Calculated properties

Formula & Space group & System & Functional & Remark & Result \\
\hline
YCuS2 & Pnma, No. 62 & - & r2SCAN with spin–orbit coupling & - & undoped Seebeck coefficient (900 K) -425 μV/K \\
CoNi2As4 & C2/m, No. 12 & - & r2SCAN meta-GGA & - & plasma frequency 4.65 eV; rms Fermi velocity 5.62 ×10⁵ m/s; resistivity times mean free path 13.6 ×10⁻¹⁶ Ω m²; lowest plasma frequency 3.23 eV; highest plasma frequency 6.14 eV; resistivity times mean free path along best axis 8.16 ×10⁻¹⁶ Ω m² \\
Fe2Co5Ni5 & C2/m, No. 12 & - & r2SCAN meta-GGA & - & elongation of the equilibrium shape 1; flatness of the equilibrium shape 1.02; mean surface energy of the equilibrium shape 2.40 J/m²; formation energy of a 5 nm particle 0.171 eV per atom; sphericity of the equilibrium shape 0.94 \\
Ti4ZrN4 & I4/m, No. 87 & (001) biaxial strain, ε∥ = -4.5%, ε⊥ = 0 & HSE06 hybrid DFT & - & density of states within about 0.2 eV of the Fermi level 0.375 states/eV per atom; energy relative to the unstrained cell 96.07 meV/atom; mean in-plane stress, positive in tension -35.36 GPa \\
ordered Sr0.75Ca0.25S(110) & P4/mmm, No. 123 & 11.8 Å slab & HSE06 hybrid DFT & - & calculated smallest direct gap 3.522 eV \\
Co2MnSe4 & C2/m, No. 12 & for T = 300 K & r2SCAN meta-GGA & - & median free path (heat carriers) 14 nm; median speed (heat carriers) 2.2 km/s; median lifetime (heat carriers) 6.6 ps \\
BaSi6N8 & Imm2, No. 44 & - & r2SCAN meta-GGA & without LO-TO splitting & highest zone-center phonon frequency 1138 cm-1 \\
Ba2LaAg3O6 & P4/mmm, No. 123 & - & r2SCAN meta-GGA & - & field gradient Vzz (Ba) 11.8 ×10²¹ V/m²; field gradient's asymmetry (Ba) 0.00; quadrupole coupling size (Ba) 67.3 MHz; highest NQR line (Ba) 33.7 MHz; field gradient Vzz (La) -1.88 ×10²¹ V/m²; field gradient's asymmetry (La) 0.00 \\